First-principles data

When body-centered cubic molybdenum (NSP calculation) is calculated with DFT (r2SCAN), the ρ is 10.19 g/cc, the cohesive energy of the solid is 5.63 eV/atom and the density of states at the Fermi level is 0.553 per eV per atom. In experiments on Mo (Im-3m), the cohesive energy is 157.3 kcal/mol (heat of atomisation at 298 K). In experiments on Mo (cubic, Im-3m), the density is 10.2 g/cm³.
We ran r²SCAN+U on Ca2FeSbO6 (I4/m) and found that its hydrostatic pressure coefficient of the energy gap is 0.4 meV/GPa, its computed bandgap volume deformation potential α_V is -0.07 eV, its computed logarithmic volume derivative of the minimum direct bandgap is -1.43 eV, its logarithmic volume derivative of the magnetic moment is 0.00 and its bulk modulus (K) is 169 GPa.
When Ir2AgSc3 (P-3m1) is calculated with DFT-PBEsol, the enthalpy of formation is -0.78 eV/atom.
When CsK2CdCl5 (Immm) is calculated with r²SCAN + spin-orbit coupling, the spin splitting ΔE_VB is 0.00 meV, the VB spin-splitting coefficient α is 0.00 eV Å, the spin-orbit-induced spin splitting in the conduction band is 0.00 meV and the linear spin-splitting coefficient of the conduction band is 0.00 eV Å.
When LaNiScS3 (P21/m) is calculated with DFT (r2SCAN), the 5d orbital population per La atom (occupied states) is 1.9, the 4f orbital population per La atom (occupied states) is 0.2, the normalized first moment of the occupied La 4f projected density of states about E_F is -2.70 eV, the 3d orbital population per Ni atom (occupied states) is 8.9, the normalized first moment of the occupied Ni 3d projected density of states about E_F is -1.71 eV and the 3d orbital population per Sc atom (occupied states) is 1.8.
We ran r²SCAN+U on CoZnCuF6 (C2/c) (T/K = 300) and found that its 50% thermal conductivity accumulation frequency is 63 1/cm and its 90% thermal conductivity accumulation frequency is 185 1/cm.
When Cd4MgTe2Se3 (P1) (lattice fixed to that of MgZn4Te2Se3) is calculated with hybrid DFT (HSE06), the computed E_gap is 2.22 eV.
When FeGa5 (I4/mcm) is calculated with DFT (r2SCAN), the logarithmic volume derivative of the magnetic moment is 1.76 and the bulk modulus (K) is 82.4 GPa.
When MgIn2SnAs4 (I-42m) is calculated with r²SCAN+rVV10, the F_vib(50 K) is 29 meV/atom, the F_vib(100 K) is 24 meV/atom, the F_vib(200 K) is 2 meV/atom, the F_vib(298 K) is -30 meV/atom, the F_vib(600 K) is -173 meV/atom and the F_vib(1000 K) is -422 meV/atom.
We ran hybrid DFT (HSE06) on SrS3 (Aea2) and found that its ρ is 2.998 g/cc, its mean nearest-neighbor separation is 2.296 angstrom, its cell parameter along the b axis is 8.072 angstrom, its c-axis length is 7.211 angstrom and its ⟨d⟩ from the Sr site to its 9 NNs is 3.186 angstrom.
When MoScO4Cl (C2/m) is calculated with DFT (r2SCAN), the electric field gradient (EFG) V_zz at scandium nuclei is -1.95 ×10²¹ V/m², the Sc quadrupolar asymmetry parameter η_Q is 0.28, the magnitude of C_Q(Sc) is 10.4 MHz, the highest Sc NQR frequency is 2.21 MHz, the electric field gradient (EFG) V_zz at molybdenum nuclei is 1.37 ×10²¹ V/m² and the Mo quadrupolar asymmetry parameter η_Q is 0.61.
When Na4NiTeO6 (P-1) (at 600 K) is calculated with r²SCAN+U, the third-order force as a percentage of the second-order force for classical thermal displacements is 23, the four-phonon percentage of the total scattering rate of heat-carrying phonons is 14 and the tunnelling contribution as a percentage of thermal conductivity is 33.
We ran r²SCAN+rVV10 with HSE06 band edges on Ba(110) on Nb2O5(111) (B-type pentoxide structure) and found that its electron injection barrier is 0.27 eV.
We ran DFT (r2SCAN) on Pt4NiLa7 (Cm) and found that its DOS at the Fermi level is 0.80 per eV per atom.
We ran DFT (r2SCAN) on WTi3 (Cmcm) and found that its resistivity–mean free path product along the worst axis is 12.3 ×10⁻¹⁶ Ω m².
When Mg2Si2P3Bi (C2) is calculated with DFT (r2SCAN) (remark: without LO-TO splitting), the ω_max(Γ) is 464 1/cm.
When a Ti(Sc) center in a sheet of scandium triiodide (1 in every 8 substituted) is calculated with PET-OMat-S (machine-learned potential), the ΔE_sub is 2.03 eV.
We ran PET-OMat-S (machine-learned potential) on Ga2In2AsSb3 (Pm) and found that its θ_D from elastic constants is 216.2 K.
We ran r²SCAN with HSE06 band edges on a V(O) center in bismuth(III) phosphate (P2_1/m) (Wyckoff 4f, x = 0.17, y = 0.58, z = 0.21) (remark: further charges may be stable) and found that its charge-state transition level (+2/0) referenced to the VBM is 2.71 eV and its charge-state transition level (+2/0) under the CBM is 2.58 eV.
When cubic Laves phase Cr2Nb is calculated with DFT (r2SCAN), the plasma frequency ω_p is 4.0 eV, the r.m.s. band velocity at the Fermi level is 0.28 ×10⁶ m/s, the logarithmic moment ω_ln of the Eliashberg function is 20 meV, the ħω̄_2 is 24 meV, the product λ⟨ω²⟩ of electron-phonon coupling strength and mean-square phonon energy is 540 meV² and the λ-weighted median phonon energy is 22 meV.
We ran r²SCAN+rVV10 with HSE06 band edges on a La(Sr) center in BiMgSr2Sb (Cmc2_1) (4a (0, 0.03, 0)) and found that its charge-state transition level (+1/0) referenced to the VBM is 1.16 eV and its charge-state transition level (+1/0) under the CBM is 0.02 eV.
When a neutral V(S) center in orthorhombic silver sulphate (Fddd) (S-rich growth conditions) is calculated with DFT (r2SCAN), the energy of formation is 8.87 eV.
We ran DFT (r2SCAN) on ScTm2Na3S6 (C2/m) and found that its electric field gradient (EFG) V_zz at scandium nuclei is 0.187 ×10²¹ V/m², its Sc quadrupolar asymmetry parameter η_Q is 0.72, its magnitude of C_Q(Sc) is 0.995 MHz and its highest Sc NQR frequency is 0.202 MHz.
When the (011) surface of SrLaAgTe3 (Cmcm) (ending in Ag over Te) is calculated with r²SCAN+rVV10, the outward shift δz of outer Ag atoms with respect to mid-slab is -0.30 angstrom.
We ran r²SCAN+rVV10 on CaSnS2F (P4/nmm) and found that its DOS at the Fermi level is 0.13 per eV per atom.
We ran r²SCAN with the coupling to phonons on NbTi2C3 (P-3m1) (spin-orbit: if heavy) and found that its Sommerfeld constant from r2SCAN with any spin-orbit coupling correction included is 5.63 mJ/(mol K²).
We ran r²SCAN+rVV10 on orthorhombic Zn2SnO4(001) [spinel (100)] on a defect chalcopyrite ZnIn2Te4(100) substrate and found that its work of separation (WoS) is 0.354 J/m2, its d_min (film–substrate) is 1.99 angstrom and its interfacial dipole is -0.377 eV.
When ZnFrI3 (Cmc2_1) is calculated with r²SCAN+rVV10, the mean net atomic charge of Fr from Bader analysis is 0.84 e, the mean net atomic charge of Zn from Bader analysis is 0.80 e and the mean net atomic charge of I from Bader analysis is -0.55 e.
When a Mg(Al) center in corundum (aluminum oxide) is calculated with hybrid DFT (HSE06), the charge-state transition level (+1/0) referenced to the VBM is 0.28 eV, the charge-state transition level (+1/0) under the CBM is 7.82 eV, the charge-state transition level (0/−1) referenced to the VBM is 0.69 eV and the charge-state transition level (0/−1) under the CBM is 7.42 eV. Measurements on Al2O3 (sapphire, R-3c) find a defect level above the valence band of 0.7 eV (single crystal, for Mg, 220 to 300 K, acceptor, thermal energy to free trapped hole, compensated crystals after UV excitation, thermal recombination kinetics).
When HfTiAs2 (P-6m2) is calculated with DFT (r2SCAN), the density of states at the Fermi level with spin-orbit coupling is 0.39 per eV per atom.
We ran PET-OMAD-S (machine-learned potential) on Ga2B2N3Sb (R3m) and found that its C11 is -623.0 GPa, its C12 is 981.9 GPa, its C13 is 74.42 GPa, its C33 is 313.2 GPa and its C44 is -1.73 GPa.
When non-crystalline SnGaZnOx (Sn:Ga:Zn = 42:38:20) is calculated with r²SCAN with HSE06's shift (remark: a learned potential made the glass), the index of refraction (n) for 633 nm light is 2.008.